{"compound": "CsRb2VF7", "space_group": "P4/mbm", "method": "PBE+U", "remark": "another spin order may be lower", "total magnetic moment [μB per formula unit]": 1.00}
{"compound": "Ti2GaAl", "space_group": "Fm-3m", "method": "DFT-r2SCAN", "magnetic moment [μB per formula unit]": 0.00}
{"compound": "Pr2CoCrO6", "space_group": "R-3", "method": "DFT-PBEsol", "remark": "another spin order may be lower", "magnetic moment per formula unit [μB]": 7.0}
{"compound": "HfMoO4", "space_group": "P4/mmm", "method": "PBE0@PBE", "remark": "not the ground state", "total magnetic moment per formula unit [μB]": 2.00}
{"compound": "Y2CI2", "space_group": "R-3m", "method": "r2SCAN+rVV10", "total magnetic moment [μB/formula unit]": 0.00}
{"compound": "Fe18O25(OH)4", "space_group": "C2", "method": "r2SCAN+U+rVV10", "magnetic moment [μB/formula unit]": 0.00}
{"compound": "InMnGaF6", "space_group": "P312", "method": "PBEsol0", "total magnetic moment [μB per formula unit]": 5.00}
{"compound": "Ti2FeCoIr2Al2", "space_group": "P-4m2", "method": "DFT-r2SCAN", "net magnetic moment [μB per formula unit]": 0.00}
{"compound": "Li2CdCl4", "space_group": "Imma", "method": "DFT-r2SCAN", "magnetic moment [μB/formula unit]": 0.00}
{"compound": "Co4Pt4Cu", "space_group": "C2/m", "method": "DFT-r2SCAN", "total spin moment [μB per formula unit]": 9.21}
{"compound": "Fe3CoNi2", "space_group": "Pmmm", "method": "DFT-r2SCAN", "remark": "another spin order may be lower", "net magnetic moment [μB per formula unit]": 11.60}
{"compound": "cubic cesium silver bismuth chloride", "method": "DFT-HSE06", "net magnetic moment per formula unit [μB]": 0.00}
{"compound": "orthorhombic barium orthosilicate", "method": "DFT-r2SCAN", "net moment per formula unit [μB]": 0.00}
{"compound": "Ca2MgNiO6", "space_group": "P4/mmm", "method": "BLYP", "remark": "another spin order may be lower", "magnetic moment per formula unit [μB]": 1.21}
{"compound": "K2FeGeTe4", "space_group": "I-42m", "method": "DFT-r2SCAN", "magnetic moment per formula unit [μB]": 4.0}
{"compound": "CsRbAu2", "space_group": "Amm2", "method": "DFT-PBE", "net magnetic moment [μB/formula unit]": 0.00}
{"compound": "Ni4AgCu", "space_group": "Amm2", "method": "BLYP", "remark": "another spin order may be lower", "total magnetic moment per formula unit [μB]": 1.65}
{"compound": "PaFeSb", "space_group": "F-43m", "method": "DFT-r2SCAN", "total magnetic moment [μB/formula unit]": 0.00}
{"compound": "CrTe2", "space_group": "Cmce", "method": "r2SCAN+rVV10", "total spin moment [μB/formula unit]": 2.5}
{"compound": "Mn2Ga4O9", "space_group": "Pbam", "method": "DFT-r2SCAN", "remark": "another spin order may be lower", "net magnetic moment per formula unit [μB]": 8.00}
{"compound": "Li2CoS2", "space_group": "I212121", "method": "DFT-PBEsol", "total magnetic moment [μB per formula unit]": 0.00}
{"compound": "Li2MnGeO4", "space_group": "Pmn21", "method": "r2SCAN+U", "magnetic moment per formula unit [μB]": 0.00}
{"compound": "AlSiS3", "space_group": "R-3", "method": "DFT-r2SCAN", "magnetic moment [μB per formula unit]": 0.00}
{"compound": "ThFeAl", "space_group": "P-62m", "method": "DFT-r2SCAN", "magnetic moment [μB per formula unit]": 0.00}
{"compound": "CrHCl4", "space_group": "C2/c", "method": "r2SCAN+U+rVV10", "net moment [μB per formula unit]": 0.00}
{"compound": "PbPtSe", "space_group": "P213", "method": "DFT-r2SCAN", "net moment [μB/formula unit]": 0.00}
{"compound": "RbBa2Nb3O10", "space_group": "Cm", "method": "DFT-r2SCAN", "total magnetic moment [μB/formula unit]": 0.00}
{"compound": "CuP2Se", "space_group": "Pbca", "method": "DFT-r2SCAN", "magnetic moment [μB/formula unit]": 0.00}
{"compound": "VPt5", "space_group": "Cmmm", "method": "DFT-r2SCAN", "total spin moment per formula unit [μB]": 1.27}
{"compound": "KPuH2Br8", "space_group": "P-1", "method": "r2SCAN+rVV10", "total magnetic moment per formula unit [μB]": 0.00}
{"compound": "RbCrSe2", "space_group": "I-4m2", "method": "DFT-HSE06", "remark": "another spin order may be lower", "total magnetic moment [μB/formula unit]": 3.0}
{"compound": "FeCoB2", "space_group": "Pmn21", "method": "DFT-r2SCAN", "net moment [μB/formula unit]": 1.32}